DFT results

According to DD-RSH-CAM with spin-orbit coupling, ZnAlPS in R3, #146 has a calculated bandgap difference (lowest direct − fundamental, DD-RSH-CAM) of 0.32 eV. According to DD-RSH-CAM, (NH4)2S4 in I-42d, #122 has a calculated bandgap difference (lowest direct − fundamental, DD-RSH-CAM) of 0.00 eV. According to DD-RSH-CAM with spin-orbit coupling, Hg3SbS4Cl in R3, #146 has a calculated bandgap difference (lowest direct − fundamental, DD-RSH-CAM) of 0.04 eV. According to DD-RSH-CAM with spin-orbit coupling, CsLiCl2 in P4/nmm, #129 has a calculated bandgap difference (lowest direct − fundamental, DD-RSH-CAM) of 0.18 eV.